Computed values

Calculations on Cs2Sn3Cl8 (space group C2/m) with r2SCAN+rVV10 yield a calculated min. direct gap of 3.02 eV and a calculated band gap including spin-orbit coupling of 2.85 eV. With DFT (r2SCAN), we obtain for Ta2FeCo (space group Amm2) an average Bader charge of Ta of 1.08 e, an average Bader charge of Fe of -1.03 e and an average Bader charge of Co of -1.12 e. With DFT (r2SCAN), we obtain for Rh4ZnAl3 (space group Pmmm) an incompressibility of 211 GPa. Calculations on Ba2MgAs2 (space group Ibam) with hybrid DFT (HSE06) yield an electronic part of the relative permittivity (ε_el) of 7.80, an index of refraction of 2.79, an optical anisotropy Δn of 0.176, a sub-gap reflectivity R of 0.223 and an electronic contribution to the polarizability of 26.2 Å³ per formula unit. With r2SCAN+rVV10, we obtain for C12H21NO4 (space group P1) a m* of holes at 17° from the normal to (100) of 13 m_e and a hole mass 15° off the c-axis of 28 m_e. With DFT (r2SCAN), we obtain for K2CmF6 (space group Immm) an average Bader charge of K of 0.90 e, a Bader partial charge averaged over Cm sites of 2.65 e and an average Bader charge of F of -0.74 e. Calculations on CsLiSnCl4 (space group P21/m) with r2SCAN+rVV10 yield a Cs-site V_zz of 0.67 ×10²¹ V/m², a η of the EFG at Cs of 0.34, an absolute value of the nuclear quadrupole coupling constant of cesium of 0.056 MHz, a highest nuclear quadrupole resonance frequency of cesium of 0.012 MHz, a Li-site V_zz of -0.139 ×10²¹ V/m² and a η of the EFG at Li of 0.56. Calculations on Mg2InSbN4 (space group Pmn21) with DFT (r2SCAN) (remark: signs depend on the cell's orientation) yield a frequency-doubling coefficient d33 of 2.70 pm/V, a frequency-doubling coefficient d32 of 2.51 pm/V and a frequency-doubling coefficient d31 of 1.41 pm/V. With DFT (r2SCAN), we obtain for the AgInSbS4 (103) surface (space group Imma) (terminated by half a layer of Sb, with 3 S beneath) a work function φ of 5.68 eV. With r2SCAN + SOC, we obtain for cubic CsSnI3 (space group Pm-3m) a spin splitting ΔE_VB of 0.00 meV, a spin-splitting parameter α of the valence band of 0.00 eV Å, a conduction-electron spin splitting of 0.00 meV and a k-linear conduction-band spin-splitting coefficient of 0.00 eV Å. Calculations on C7H4Cl2O (space group P21) (+3% biaxial strain in the (001) plane) with HSE06+D3 yield a calculated E_g of 3.88 eV. Calculations on NaGaGe2O6 pyroxene with r2SCANh yield a ΔE_f of -1.97 eV atom⁻¹.